Simulation summary

Formula, Space group, Functional, Remark, Result
AlYBa2O5, P21/m, DFT (r2SCAN), -, total spin moment 0.00 μB/formula unit
Al2Zn3As4, I-42m, hybrid DFT (HSE06), -, net magnetic moment 0.00 μB/formula unit
CaCO3, P21, DFT (r2SCAN), -, total magnetic moment 0.00 μB/formula unit
Co16Ta6Si7, Fm-3m, DFT (r2SCAN), the magnetic order is undecided, magnetic moment 0.00 μB per formula unit